Calculated properties

formula, space group, method, colour CIELAB (L*), colour CIELAB (a*), colour CIELAB (b*), colour CIELAB (C*)
monoclinic CuZn2In, P21/m, DFT (r2SCAN), 93, -1, 0.00, 1
monoclinic Ba2Mg5Zn4, C2/m, DFT (r2SCAN), 85, 0.00, 3, 3
orthorhombic Sr3Pd2Bi3, Cmcm, r²SCAN+rVV10, 69, 6, -4, 7
MgZn2-type DyMg2, -, DFT (r2SCAN), 75, 4, -6, 7
monoclinic TiNiPd3, C2/m, DFT (r2SCAN), 83, -1, -2, 3
Ca3Ga2, Immm, DFT (r2SCAN), 80, -4, 4, 6
trigonal TaNbCSe2, P3m1, r²SCAN+rVV10, 66, 7, -2, 7
MgAg2Ga8, C2/m, DFT (r2SCAN), 87, 1, -2, 2
cubic La3Mg5, Im-3m, DFT (r2SCAN), 81, -4, -1, 4
orthorhombic Ca2NiP, Amm2, DFT (r2SCAN), 72, -6, 13, 15
cubic MnRh3H4, Pm-3m, DFT (r2SCAN), 80, 0.00, 0.00, 0.00
orthorhombic Ba4Ag3Sn, Pmm2, DFT (r2SCAN), 74, 1, 11, 11
orthorhombic ordered ScGa1.5Al1.5, Pmmm, DFT (r2SCAN), 85, -3, -2, 3
tetragonal MgPd6Cu, P4/mmm, DFT (r2SCAN), 84, 1, 2, 2
Mg4PdAg2Au, R-3m, DFT (r2SCAN), 88, -1, -3, 3
tetragonal Cu4Zn3Al, I4/mmm, DFT (r2SCAN), 72, 6, -11, 13